## intermetallic Ni₃Ga (space group P6₃/mmc)
r²SCAN+rVV10 results
unit cell volume (Z = 2): 87.68 Å³

## WSeTe (space group Pm)
r²SCAN+D3(BJ) results
cell volume (Z = 2): 140.9 Å³

## Co₂As₂O₇ (space group P3̄1m)
r²SCAN+U results
cell volume V (11 atoms): 149.2 Å³

## ZnMoTeO₆ (space group P2₁2₁2)
hybrid DFT (HSE06) results
volume of the unit cell: 246.4 Å³
number of formula units Z: 2

## magnesium cobalt titanium oxide (MgCoTi₂O₆) (space group R3)
rigid-ion Morse (force field) results
volume of the conventional unit cell (hexagonal axes, Z = 3): 317.5 Å³

## ZrSc₂Pt₃Pd₃In₃ (space group Imm2)
MACE-MPA-0 (machine-learned potential) results
cell volume V (Z = 2): 434.0 Å³

## Ta2O5 (space group Pmmn)
hybrid DFT (HSE06) results
volume of the conventional unit cell: 192.8 Å³
number of formula units Z: 2

## VWCr2 (space group Fm-3m)
DFT (r2SCAN) results
conventional cell volume: 210.7 Å³
number of formula units Z: 4

## calcium cobalt zirconium oxide (CaCo₂ZrO₆) (space group P4/mmm)
DFT-PBEsol results
unit-cell volume (10 atoms): 97.44 Å³

## Hg₂CdSe₂S (space group Cmc2₁)
r²SCAN+rVV10 results
volume of the conventional unit cell (Z = 4): 663.1 Å³

## copper hafnium zirconium sulfide (Cu₂HfZr₂S₈) (space group C2/m)
DFT (r2SCAN) results
volume of the conventional unit cell: 528.1 Å³
number of formula units Z: 2
volume per atom: 20.31 Å³

## manganese iron aluminum boride (MnFe₃AlB₄) (space group P4₂mc)
DFT (r2SCAN) results
unit cell volume (Z = 2): 157.0 Å³
volume per atom: 8.720 Å³

## PbSnZnSe3 (space group I4mm)
DFT (r2SCAN) results
unit cell volume (Z = 2): 315.0 Å³
volume per atom: 26.25 Å³

## intermetallic PtPd (space group Pmmn)
rMS-RPBEl results
unit cell volume (4 atoms): 59.30 Å³

## cobalt nickel arsenide (CoNiAs) (space group P4/nmm)
DFT (r2SCAN) results
unit-cell volume: 73.02 Å³
number of atoms in the cell: 6

## indium gallium zinc oxide (InGaZnO₄) (space group R3m)
PET-OMat-S (machine-learned potential) results
cell volume V (hexagonal axes): 255.7 Å³
number of formula units Z: 3
volume per atom: 12.18 Å³

## iron aluminum germanide (Fe₄Al₃Ge) (space group P4/mmm)
DFT (r2SCAN) results
volume of the unit cell: 98.56 Å³
number of atoms in the cell: 8

## CaMg2AsP (space group Cmmm)
DFT (r2SCAN) results
volume of the unit cell: 446.0 Å³
number of formula units Z: 4

## In₂Ga₂AsP₃ (space group Pmm2)
hybrid DFT (HSE06) results
unit cell volume: 188.7 Å³
number of formula units Z: 1
volume per atom: 23.58 Å³

## calcium scandium oxide (Ca₃Sc₄O₉) (space group C2/m)
hybrid DFT (HSE06) results
volume of the conventional unit cell: 388.2 Å³
number of atoms in the cell: 32

## cesium gold telluride (CsAuTe) (space group Cmcm)
DFT-PBEsol results
volume of the unit cell (12 atoms): 496.3 Å³

## Cd₄ZnHgS₃Te₃ (space group Cm)
PET-OMAD-S (machine-learned potential) results
unit cell volume: 675.3 Å³
number of formula units Z: 2
volume per atom: 28.14 Å³

## HfZr₂CN₂ (space group I4mm)
PET-OMAD-S (machine-learned potential) results
unit cell volume: 143.4 Å³
number of atoms in the cell: 12

## BaCuMn2O6 (space group C2/m)
DFT-PBE results
unit cell volume (Z = 2): 280.8 Å³